Task: estimate the DFT-r2SCAN result for Sc10Mg3N12 in R3, No. 146.
Answer: unit cell volume (hexagonal axes, Z = 3) 885.0 Å³

Task: estimate the DFT-PBEsol result for ScNaSe2 in I-42d, No. 122.
Answer: unit cell volume 459.5 Å³, number of formula units Z 4 and volume per atom 28.72 Å³

Q: What does DFT-PBEsol give for GaMnHfC in P-6m2, No. 187?
A: The unit cell volume (8 atoms) is 105.6 Å³.

Task: estimate the DFT (LDA) result for AlIn3Cu4O8 in C2/m, No. 12.
Answer: unit cell volume 400.3 Å³, number of formula units Z 2 and volume per atom 12.51 Å³

Task: estimate the PET-OMat-S (machine-learned potential) result for Au4PtSc5 in P4/mmm, No. 123.
Answer: unit cell volume (Z = 1) 194.1 Å³

Task: estimate the DFT-PBE result for Al8N5P3 in P3m1, No. 156.
Answer: unit cell volume (16 atoms) 222.4 Å³

Task: estimate the DFT-r2SCAN result for TlKSSe in I212121, No. 24.
Answer: unit cell volume (16 atoms) 513.1 Å³

Task: estimate the DFT-r2SCAN result for TiNi4As2 in P42/mnm.
Answer: unit cell volume (14 atoms) 177.2 Å³ and volume per atom 12.66 Å³

Task: estimate the PBE+U result for Mn2Sr2GeO7 in P-421m, No. 113.
Answer: unit cell volume 372.2 Å³ and number of formula units Z 2

Task: estimate the rigid-ion Morse (force field) result for Ni2SiO4 in Fd-3m.
Answer: unit cell volume (Z = 8) 530.1 Å³

Task: estimate the r²SCAN+D3(BJ) result for arsenic triselenide in P-3m1, No. 164.
Answer: unit cell volume 116.3 Å³ and number of formula units Z 1

Task: estimate the DFT-r2SCAN result for Mg4Ca3Si4 in Immm, No. 71.
Answer: unit cell volume (Z = 2) 481.8 Å³

Q: What does DFT-PBE give for rammelsbergite (NiAs2) in Pnnm?
A: The unit cell volume is 101.3 Å³ and the number of formula units Z is 2.

Task: estimate the PBEsol+D3(BJ) result for CsO4I in F-43m, No. 216.
Answer: unit cell volume 561.3 Å³, number of formula units Z 4 and volume per atom 23.39 Å³

Q: What does DFT-PBE give for Na5Sr2As3 in I4/mmm?
A: The unit cell volume is 580.2 Å³ and the number of atoms in the cell is 20.

Task: estimate the rigid-ion Morse (force field) result for ZrCaGeO5 in C2/c, No. 15.
Answer: unit cell volume (32 atoms) 437.6 Å³